Simulation summary

TiCu3O4 (P21/c, #14) / r2SCAN+U and HSE06 / highest infrared-active longitudinal optical mode frequency: 733 1/cm
Fe4Cu3LaO12 (Im-3, #204) / r2SCAN+U and HSE06 / highest infrared-active longitudinal optical mode frequency: 642 1/cm
12R-FeLiRb2F6 (R-3m, #166) / r2SCAN+U and HSE06 / highest infrared-active longitudinal optical mode frequency: 563 1/cm
Ba4ZrO6 (R-3c) / r2SCAN meta-GGA / highest infrared-active longitudinal optical mode frequency: 520 1/cm